Simulation summary

tetragonal Ba16MoO32Zr7 (#123) / r²SCAN0 (remark: the magnetic order is undecided) / total magnetic moment: 2.00 μB per formula unit
monoclinic Ga2O7Si2 (#14) / r²SCANh / magnetic moment per formula unit: 0.00 μB
BaLa17Sc6O36 (P1) / r2SCAN meta-GGA (remark: the magnetic order is undecided) / net magnetic moment: 0.97 μB/formula unit
tetragonal yttrium nickel borocarbide (#139) / revTPSS / total spin moment per formula unit: 0.00 μB